DFT results

formula & space group & system & method & mean isomer shift against Ru metal [mm/s] \\
\hline
Pr₂Ru₃Ge₅ & Ibam & 99Ru Mössbauer parameters & r2SCAN meta-GGA & -0.46 \\